First-principles data

V<sub>8</sub>N (space group P4<sub>2</sub>/mnm, No. 136); r2SCAN; C<sub>11</sub>: 302 GPa; C<sub>12</sub>: 180 GPa; C<sub>13</sub>: 156 GPa; C<sub>33</sub>: 343 GPa; C<sub>44</sub>: 50.8 GPa; C<sub>66</sub>: 81.2 GPa
MgIn<sub>3</sub>Ga<sub>3</sub> (space group R-3, No. 148); r2SCAN (remark: elastically unstable); C<sub>11</sub>: 56.6 GPa; C<sub>12</sub>: 44.1 GPa; C<sub>13</sub>: 45.5 GPa; C<sub>33</sub>: 55.3 GPa; C<sub>44</sub>: -3.5 GPa; C<sub>14</sub>: -2.8 GPa
Ca<sub>2</sub>ScZn<sub>3</sub> (space group Cmmm, No. 65); r2SCAN; C<sub>44</sub>: 38.5 GPa; C<sub>55</sub>: 40.2 GPa; C<sub>66</sub>: 15.1 GPa
Ca<sub>2</sub>NiSi<sub>2</sub> (space group C2/m, No. 12); r2SCAN; C<sub>46</sub>: 23.1 GPa
Zr<sub>2</sub>PdGe<sub>2</sub> (space group C2/m, No. 12); r2SCAN; C<sub>44</sub>: 81.2 GPa; C<sub>55</sub>: 80.9 GPa; C<sub>66</sub>: 79.3 GPa; C<sub>15</sub>: 3.9 GPa; C<sub>25</sub>: 6.5 GPa; C<sub>35</sub>: 2.4 GPa
PtIn<sub>3</sub> (space group Cmcm, No. 63); r2SCAN; C<sub>11</sub>: 107 GPa; C<sub>12</sub>: 75.1 GPa; C<sub>13</sub>: 73.6 GPa; C<sub>22</sub>: 161 GPa; C<sub>23</sub>: 58.1 GPa; C<sub>33</sub>: 122 GPa
Ca<sub>2</sub>N<sub>2</sub>Se (space group P-1, No. 2); r2SCAN; C<sub>24</sub>: 3.1 GPa; C<sub>25</sub>: -0.2 GPa; C<sub>26</sub>: -1.0 GPa; C<sub>34</sub>: -5.3 GPa; C<sub>35</sub>: 11.8 GPa; C<sub>36</sub>: -5.3 GPa
NbRh4Al5 (space group P4/mmm); r2SCAN; C<sub>11</sub>: 347 GPa; C<sub>12</sub>: 119 GPa; C<sub>13</sub>: 139 GPa; C<sub>33</sub>: 290 GPa; C<sub>44</sub>: 126 GPa; C<sub>66</sub>: 97.2 GPa
BaCdP<sub>2</sub>O<sub>7</sub> (barium cadmium diphosphate) (space group P-1, No. 2); r2SCAN; C<sub>44</sub>: 25.9 GPa; C<sub>55</sub>: 27.4 GPa; C<sub>66</sub>: 21.0 GPa; C<sub>14</sub>: 2.2 GPa; C<sub>15</sub>: -4.2 GPa; C<sub>16</sub>: -6.4 GPa
Na2Ca4ZrNbSi4O17F (space group P21); r2SCAN; C<sub>11</sub>: 211 GPa; C<sub>12</sub>: 56.4 GPa; C<sub>13</sub>: 70.5 GPa; C<sub>22</sub>: 183 GPa; C<sub>23</sub>: 69.3 GPa; C<sub>33</sub>: 174 GPa
γ-phosphorus(V) nitride; r2SCAN; C<sub>44</sub>: 74.5 GPa; C<sub>55</sub>: 124 GPa; C<sub>66</sub>: 107 GPa
LiCrSi2O6 (space group C2/c); r2SCAN+U; C<sub>46</sub>: -9.2 GPa